DFT results

Formula  Space group  Case  Theory  Result
Zn2VSe2S2  C2  1 + 1 superlattice  HSE06  largest single-site spin moment (m_max) 1.140 Bohr magnetons
Ca₂IrPt₃  R-3m, #166  -  PBEsol  V/N 18.1 Å³ per atom